formula; symmetry; system; method; remark; result
CrTiZrN3 (110); No. 107; slab thickness = 6.5 Å; r2SCAN+rVV10; -; "density of states within about 0.2 eV of the Fermi energy 0.261 states/eV per atom; spin polarisation in the vicinity of the Fermi level 25.96 %; largest single-site spin moment (m_max) 2.992 μ_B"
BaCa2Zr2O7; No. 44; -; r2SCAN meta-GGA; -; heat of formation -3.4 eV per atom
Sc9Se2; No. 36; -; r2SCAN meta-GGA; -; "distance between the nearest scandium and selenium atoms 2.78 Å; Sc–Sc nearest-neighbor distance 2.95 Å"
Ga2Al4P3As3; P3m1; -; r2SCANh; -; calculated band-gap energy 2.0 eV
CaPdAl3; P21/m; -; r2SCAN meta-GGA; -; "Pd quadrupolar coupling magnitude 41.3 MHz; Pd NQR frequency ν_NQR (highest line) 11.4 MHz"
YRuGa2; No. 62; -; r2SCAN meta-GGA; -; heat of formation -0.6 eV per atom
Bi2Sn2Te2S3; No. 164; -; r2SCAN+rVV10; -; "EFG Vzz (Te) 1.79 ×10²¹ V/m²; EFG asymmetry (Te) 0.00"
CuAl5; No. 164; -; DFT-LDA; -; density of states within about 0.2 eV of the Fermi energy 0.410 states/eV per atom
InGaZnO4; P2/m; Li on Zn's site next to N on O's site, an ordered alloy; HSE06 hybrid DFT; "Li_Zn–N_O(+4) has rearranged away from the named sites; Li_Zn–N_O(+4) may not be converged"; total magnetic moment in charge state +4 0 μ_B
BaAl4O7; No. 31; Mg substituting for Al, site 4b, x/a = 0.25, y/b = 0.18, z/c = 0.47; r2SCAN with HSE06 band edges; -; "no. of unpaired e⁻ (charge +1) 0.00; no. of unpaired e⁻ (charge 0) 1; no. of unpaired e⁻ (charge -1) 0.00"
Ca3ZnAl3Sn2; No. 157; In substituting for Sn, 1 in every 12 substituted; HSE06 hybrid DFT; -; energy of substitution 0.4 eV
Mg8IrIn2; No. 71; -; r2SCAN meta-GGA; -; "ε2 at 0.5 eV excluding the intraband (Drude) term 80; ε2 at 0.75 eV excluding the intraband (Drude) term 40; ε2 at 1 eV excluding the intraband (Drude) term 23; ε2 at 1.25 eV excluding the intraband (Drude) term 18; ε2 at 1.5 eV excluding the intraband (Drude) term 28; ε2 at 2 eV excluding the intraband (Drude) term 30"